First-principles data

| crystal | space group | functional | calculated electronic band gap [eV] |
|---|---|---|---|
| Ge<sub>10</sub>SiC | Cm, monoclinic | hybrid DFT (HSE06) | 0.00 |